According to SOGGA11, Ta3Cu2 (I4/mmm, no. 139) (at 4 GPa) has an electronic density of states near the Fermi level (within about 0.2 eV) of 0.582 states/eV per atom.
According to r²SCAN, the (11-20) surface of SrMg2Zn2In2 (R-3m) (4.6 Å film) (remark: doubtful) has an electronic density of states near the Fermi level (within about 0.2 eV) of 0.581 states/eV per atom.